compound	symmetry	theory	result
lanthanum ruthenium germanide (La6RuGe2)	P-62m	r²SCAN	La 5d PDOS per atom integrated over occupied states 2.2; normalized first moment of the occupied La 5d projected density of states about EF -1.70 eV; La 4f PDOS per atom integrated over occupied states 0.2; normalized first moment of the occupied La 4f projected density of states about EF -1.40 eV; Ru 4d PDOS per atom integrated over occupied states 7.3; normalized first moment of the occupied Ru 4d projected density of states about EF -2.08 eV
Ir-Cu-Ga compound Ir5CuGa4	P4/mmm	r²SCAN	Ir 5d PDOS per atom integrated over occupied states 8.1; normalized first moment of the occupied Ir 5d projected density of states about EF -3.25 eV; Cu 3d PDOS per atom integrated over occupied states 9.7; normalized first moment of the occupied Cu 3d projected density of states about EF -2.52 eV; Ga 4s PDOS per atom integrated over occupied states 1.0; normalized first moment of the occupied Ga 4s projected density of states about EF -8.48 eV
lanthanum lead selenide (La5Pb3Se)	P63/mcm	r²SCAN	La 5d PDOS per atom integrated over occupied states 2.0; normalized first moment of the occupied La 5d projected density of states about EF -1.92 eV; La 4f PDOS per atom integrated over occupied states 0.1; normalized first moment of the occupied La 4f projected density of states about EF -1.42 eV; Pb 6s PDOS per atom integrated over occupied states 1.5; normalized first moment of the occupied Pb 6s projected density of states about EF -8.30 eV
Nb-Rh-Ir-Ga compound NbRhIrGa	I-4m2	r²SCAN	Ga 4s PDOS per atom integrated over occupied states 1.1; normalized first moment of the occupied Ga 4s projected density of states about EF -8.00 eV; Ga 4p PDOS per atom integrated over occupied states 2.3; normalized first moment of the occupied Ga 4p projected density of states about EF -4.28 eV
Y-Ru-In compound Y2RuIn8	P4/mmm	r²SCAN	In 5p PDOS per atom integrated over occupied states 1.9; normalized first moment of the occupied In 5p projected density of states about EF -3.19 eV
Fe2YSi2B	P4/mmm	r²SCAN	B 2p PDOS per atom integrated over occupied states 2.5; normalized first moment of the occupied B 2p projected density of states about EF -4.21 eV
nickel iridium telluride (NiIr2Te4)	Fd-3m	r²SCAN	Te 5p PDOS per atom integrated over occupied states 4.1; normalized first moment of the occupied Te 5p projected density of states about EF -4.09 eV
C14H11NO	P-1	r²SCAN+rVV10	N 2p PDOS per atom integrated over occupied states 3.7; occupied N 2p band center relative to the valence band maximum -5.87 eV
Ba-Au-Zn-In compound BaAu2Zn2In	P-3m1	r²SCAN	Ba 5p PDOS per atom integrated over occupied states 6.0; normalized first moment of the occupied Ba 5p projected density of states about EF -13.90 eV; Au 5d PDOS per atom integrated over occupied states 9.7; normalized first moment of the occupied Au 5d projected density of states about EF -4.86 eV; Zn 3d PDOS per atom integrated over occupied states 10; normalized first moment of the occupied Zn 3d projected density of states about EF -7.58 eV
cesium rubidium thallium bromide (CsRbTlBr3)	P21/m	r²SCAN+rVV10	Cs 5p PDOS per atom integrated over occupied states 6.0; occupied Cs 5p band center relative to the valence band maximum -6.93 eV; Rb 4p PDOS per atom integrated over occupied states 6.0; occupied Rb 4p band center relative to the valence band maximum -9.49 eV; Tl 6s PDOS per atom integrated over occupied states 1.9; occupied Tl 6s band center relative to the valence band maximum -3.52 eV
rubidium potassium gold antimonide (RbKAuSb)	Ama2	r²SCAN+rVV10	Rb 4p PDOS per atom integrated over occupied states 6.0; occupied Rb 4p band center relative to the valence band maximum -11.98 eV; K 3p PDOS per atom integrated over occupied states 6.0; occupied K 3p band center relative to the valence band maximum -14.88 eV; Au 5d PDOS per atom integrated over occupied states 9.8; occupied Au 5d band center relative to the valence band maximum -3.66 eV
Mg2La6ON	Fm-3m	r²SCAN+rVV10	La 5d PDOS per atom integrated over occupied states 2.2; normalized first moment of the occupied La 5d projected density of states about EF -1.19 eV; La 4f PDOS per atom integrated over occupied states 0.1; normalized first moment of the occupied La 4f projected density of states about EF -1.85 eV; O 2p PDOS per atom integrated over occupied states 4.7; normalized first moment of the occupied O 2p projected density of states about EF -4.99 eV
C13H15N3O3	Cc	r²SCAN+rVV10	N 2p PDOS per atom integrated over occupied states 3.9; occupied N 2p band center relative to the valence band maximum -4.60 eV
Y-Mg-Ni compound YMgNi	Pmma	r²SCAN	Y 4d PDOS per atom integrated over occupied states 2.3; normalized first moment of the occupied Y 4d projected density of states about EF -1.90 eV; Ni 3d PDOS per atom integrated over occupied states 9.0; normalized first moment of the occupied Ni 3d projected density of states about EF -1.80 eV
La-In-Sn compound La8In3Sn	Pmmn	r²SCAN	In 5p PDOS per atom integrated over occupied states 2.2; normalized first moment of the occupied In 5p projected density of states about EF -1.13 eV; Sn 5s PDOS per atom integrated over occupied states 1.4; normalized first moment of the occupied Sn 5s projected density of states about EF -7.01 eV; Sn 5p PDOS per atom integrated over occupied states 2.9; normalized first moment of the occupied Sn 5p projected density of states about EF -1.73 eV
AsSe2	C2/m	r²SCAN+rVV10	As 4s PDOS per atom integrated over occupied states 1.9; occupied As 4s band center relative to the valence band maximum -10.30 eV; As 4p PDOS per atom integrated over occupied states 2.7; Se 4p PDOS per atom integrated over occupied states 4.2; occupied Se 4p band center relative to the valence band maximum -2.98 eV
RbLiAcCl5	C2/c	r²SCAN+rVV10	Rb 4p PDOS per atom integrated over occupied states 6.0; occupied Rb 4p band center relative to the valence band maximum -8.07 eV; Ac 6d PDOS per atom integrated over occupied states 1.5; Ac 5f PDOS per atom integrated over occupied states 0.5; occupied Ac 5f band center relative to the valence band maximum -0.77 eV; Cl 3p PDOS per atom integrated over occupied states 5.5
Co2NiGe2	Pmma	r²SCAN	Co 3d PDOS per atom integrated over occupied states 8.0; normalized first moment of the occupied Co 3d projected density of states about EF -1.95 eV; Ni 3d PDOS per atom integrated over occupied states 8.9; normalized first moment of the occupied Ni 3d projected density of states about EF -1.89 eV; Ge 4s PDOS per atom integrated over occupied states 1.5; normalized first moment of the occupied Ge 4s projected density of states about EF -9.42 eV
YFeRuGe2	I-4m2	r²SCAN	Y 4d PDOS per atom integrated over occupied states 2.1; normalized first moment of the occupied Y 4d projected density of states about EF -2.83 eV; Fe 3d PDOS per atom integrated over occupied states 6.6; normalized first moment of the occupied Fe 3d projected density of states about EF -3.19 eV; Ru 4d PDOS per atom integrated over occupied states 7.5; normalized first moment of the occupied Ru 4d projected density of states about EF -2.58 eV
wurtzite mercury sulfide	-	r²SCAN+rVV10	Hg 5d PDOS per atom integrated over occupied states 10; normalized first moment of the occupied Hg 5d projected density of states about EF -6.52 eV; S 3p PDOS per atom integrated over occupied states 5.0; normalized first moment of the occupied S 3p projected density of states about EF -2.80 eV
MnTl2Te3O12	R-3m	r²SCAN	Tl 6s PDOS per atom integrated over occupied states 1.9; occupied Tl 6s band center relative to the valence band maximum -2.29 eV; Tl 6p PDOS per atom integrated over occupied states 0.4; occupied Tl 6p band center relative to the valence band maximum -2.77 eV; Mn 3d PDOS per atom integrated over occupied states 4.8; occupied Mn 3d band center relative to the valence band maximum -3.01 eV
C22H15ClN2	P-1	r²SCAN+rVV10	C 2p PDOS per atom integrated over occupied states 2.8; occupied C 2p band center relative to the valence band maximum -5.34 eV; H 1s PDOS per atom integrated over occupied states 0.7; occupied H 1s band center relative to the valence band maximum -6.30 eV; N 2p PDOS per atom integrated over occupied states 3.1; occupied N 2p band center relative to the valence band maximum -4.85 eV
HfPd12Au6	R-3	r²SCAN	Hf 5d PDOS per atom integrated over occupied states 2.5; normalized first moment of the occupied Hf 5d projected density of states about EF -3.20 eV; Pd 4d PDOS per atom integrated over occupied states 9.4; normalized first moment of the occupied Pd 4d projected density of states about EF -2.34 eV; Au 5d PDOS per atom integrated over occupied states 9.7; normalized first moment of the occupied Au 5d projected density of states about EF -4.08 eV
Gd5V2O12	C2	r²SCAN+U	O 2p PDOS per atom integrated over occupied states 4.9; occupied O 2p band center relative to the valence band maximum -3.07 eV